First-principles data

With r²SCAN, we obtain for orthorhombic CCa<sub>4</sub>N<sub>4</sub> (Pnma, orthorhombic) a conduction-band density-of-states effective mass of 0.59 mₑ, an effective density of states at the conduction band edge at 300 K of 1.1e+19 cm^-3, an energy offset of the second conduction band from the first of 0.28 eV, a hole effective mass m<sub>h</sub>* of 4.3 mₑ, a m*<sub>DOS</sub>,h of 7.9 mₑ and a hole effective density of states (Nv) at 300 K of 5.5e+20 cm^-3. With r²SCAN, we obtain for Sc3PdSn3 (C2/m) a Fermi-level density of states g(E<sub>F</sub>) in the presence of SOC of 0.46 per eV per atom.